Ca₃Ce₂PuN₆ (C2/m) by r2SCAN shifted to the HSE06 gap -> computed absorption onset relative to the band gap 0.14 eV, lowest photon energy with direct absorption coefficient α_dir ≥ 10 μm⁻¹ 2.03 eV, direct absorption coefficient at 589 nm 12 per μm, photovoltaic efficiency limit of a 0.5 μm film from direct optical transitions 23.7 %
FePtNi₂Si₅ (Imm2) by LDA -> total magnetic moment per atom 0.00 μB per atom
YbNi₂Si₂ (I4/mmm) by r2SCAN -> unit-cell parameter a 3.917 Å, unit-cell parameter c 9.557 Å, crystal density 7.851 g cm⁻³, average nearest-neighbor distance ⟨d_NN⟩ 2.430 Å, shortest interatomic distance d_min 2.281 Å
Ag₂Ni₃F₈ (C2/m) by HSE06 -> magnitude of the largest Ni magnetic moment within atomic spheres 1.75 Bohr magnetons